DFT results

## V9O17 (space group P-1), +1.5% biaxial strain in the (001) plane
r2SCAN+SOC results
maximum absolute local orbital moment: 0.024 μB